First-principles data

Within DFT-r2SCAN, Hf2Zn [#140] is found to have a ρλ along the worst axis of 19.6 ×10⁻¹⁶ Ω m². W at the Sb position in Cu3SbS4 [#31] (at the chemical potential limit most favorable to the defect) was studied in r2SCAN with HSE06 band edges (remark: further charges may be stable), where its midgap formation energy equals 1.32 eV. Within DFT-r2SCAN, a dilute Rh solute in B2 RuAl [Pm-3m] (remark: it replaces Ru) is found to have an E_sol at the solubility limit of 0.05 eV, a change in volume on solute incorporation of -0.2 Å³ per solute atom and a strongest solute–vacancy binding energy among neighboring sites of 0.03 eV. Within DFT-r2SCAN, SrPF [Cmcm] is found to have an unscreened plasma energy of the conduction electrons of 3.74 eV, a minimum principal-axis bare plasma energy ħω_p,min of 0.13 eV, a first (lowest) plasmon energy of 2.60 eV, a width of the transparent region above the plasmon frequency of 0.49 eV and a fraction of incident sunlight absorbed by an opaque specimen of 61 %.